With DD-RSH-CAM, we obtain for N vacancy in CsLiCN2 [P2/c] (remark: further charges may be stable) a (0/+1) charge transition level above the VBM of 4.25 eV, a (0/+1) charge transition level below the CBM of 1.20 eV, a (-1/0) charge transition level above the VBM of 4.79 eV and a (-1/0) charge transition level below the CBM of 0.66 eV. Calculations on Sc₄Au₂In₅ [P2/m, monoclinic] with r2SCAN yield a ħω_p of 3.80 eV, a v_F,rms of 5.21 ×10⁵ m/s, a ρ_0 × λ of 18.5 ×10⁻¹⁶ Ω m², a lowest free-carrier plasma energy of 2.79 eV, a largest principal plasma frequency of 5.01 eV and a product of bulk resistivity and mean free path (ρ_0λ) along the optimal axis of 11.1 ×10⁻¹⁶ Ω m². Calculations on CaTl₂I₄ [C2/m, monoclinic] with EV93 yield a hole eff. mass (directional harmonic avg.) of 1.833 m0. With r²SCAN+rVV10, we obtain for Tl₃Ce₃InS₈ [R-3m, rhombohedral] a spin polarization P of the electric current of 93 %. With r²SCAN+rVV10, we obtain for Sn₃WO₆ [C2/c, monoclinic] a calculated bandgap energy of 2.09 eV. With r²SCAN+U+rVV10, we obtain for V₂I₃Br [C2/m, monoclinic] a total magnetic moment per atom of 0.00 μ_B/atom. Calculations on La₄AgSn₈ [Pmm2, orthorhombic] with r2SCAN yield a density of states at the Fermi energy including spin-orbit interaction of 0.43 per eV per atom. Calculations on TiNbGe [I4/mmm] with r2SCAN yield a PDOS(E_F) of titanium 3d orbitals per eV per atom of Ti of 0.77, a PDOS(E_F) of niobium 4d orbitals per eV per atom of Nb of 0.57, a PDOS(E_F) of germanium 4s orbitals per eV per atom of Ge of 0.007 and a PDOS(E_F) of germanium 4p orbitals per eV per atom of Ge of 0.11. Calculations on VCrRuSi [F-43m, cubic] with r2SCAN yield a mean atomic spin moment of vanadium including its induced spin density of 0.53 Bohr magnetons and a mean atomic spin moment of chromium including its induced spin density of 1.53 Bohr magnetons. With MEAM (force field), we obtain for CrMn₂Ni [Fm-3m, cubic] a lowest zone-center optical phonon frequency (negative if imaginary) of 160.3 cm^-1. With r²SCAN+rVV10 with HSE06 band edges, we obtain for the cubic MgPd(110)/tetragonal BiOF(001) interface (remark: this method failed a lab check: a barrier's change between two metals on one substrate) an E_c − E_F at the interface of 0.206 eV and an E_F − E_v at the interface of 4.00 eV. Calculations on NaHg₃F₈ [Pm-3m, cubic] with r2SCAN yield a density of states at the Fermi energy including spin-orbit interaction of 1.07 per eV per atom. Calculations on RbTl₂MoBr₆ [P2₁/c, monoclinic] with r²SCAN+U+rVV10 yield a Curie point of 3.5 K, a molecular-field ordering temperature of 4.9 K, a Curie–Weiss θ of 4.9 K, a magnon bandwidth W of 1.6 meV, a quadratic spin-wave dispersion coefficient of 6.7 meV Å² and an exchange stiffness of 0.02 pJ/m. With r2SCAN, we obtain for Mo₉Si [P6₃/mmc, hexagonal] a total magnetic moment per atom of 0.00 μ_B/atom. Calculations on AgAuSn3 [C2/c] with r2SCAN yield a N(E_F) of 0.33 per eV per atom. Calculations on TiTaNbMo [Imm2, orthorhombic] with r2SCAN yield an ε_1 at 633 nm of -3.6 and an imaginary part of the dielectric function at 633 nm of 20.